Computed values

Crystal; Symmetry; System; experiment; Method; Remark; Result
MgRh2Cu; C2/m; -; -; r2SCAN; -; "energy above hull (E_hull) 91 meV atom⁻¹; E_coh 4.28 eV per atom; total density of states (TDOS) at EF 0.68 per eV per atom; bare Sommerfeld coefficient 6.40 mJ/(mol K²); density 8.80 g/cc"
NiTeSe; Pmn21; in the unit cell of PdTeSe; -; PBEsol+DMFT; -; coefficient of the T-linear term in the electronic heat capacity 5.349 mJ/(mol K²)
amorphous Zr62La38 oxide; -; -; -; r2SCAN+rVV10; a learned potential made the glass; "vibrational entropy S_vib at room temperature 2.60 k_B per atom; zero-point energy 61.1 meV atom⁻¹"
PrSi; Pnma; -; density 5.84 g/cm³ (FeB type, X-ray density); r2SCAN; -; "energy above hull (E_hull) 0.0 meV atom⁻¹; total density of states (TDOS) at EF 0.65 per eV per atom; bare Sommerfeld coefficient 3.08 mJ/(mol K²); density 5.66 g/cc"